DFT results

[DFT-r2SCAN] largely disordered Tc₃Pb/Al₂O₃ interface, with 4.5 interfacial O atoms per nm² (remark: a learned potential made the glass): work function of the separated electrode = 4.488 eV